Computed values

When cubic TiPdSb (space group #216) is calculated with DFT-r2SCAN, the E_form is -0.56 eV per atom.
When rhombohedral InAl₄As₄Sb (space group #160) is calculated with DFT-PBEsol, the E_form is -0.29 eV per atom.
We ran DFT-HSE06 on Sc3Sb2S (space group Immm) and found that its E_form is -1.38 eV per atom.
When CsVO3 (space group Pbcm) is calculated with r2SCAN+rVV10, the E_form is -2.59 eV per atom.
When tetragonal IrPd₃Pt₄ (space group #139) is calculated with DFT-r2SCAN, the E_form is 0.01 eV per atom.
When Na2CaPaS4 (space group P2/m) is calculated with DFT-r2SCAN, the E_form is -1.92 eV per atom.
When monoclinic Y₂H₂O₂SeS (space group #6) is calculated with DFT-PBEsol, the E_form is -2.02 eV per atom.
When hexagonal Ca₄DyO₅ (space group #194) is calculated with DFT-r2SCAN, the E_form is -3.19 eV per atom.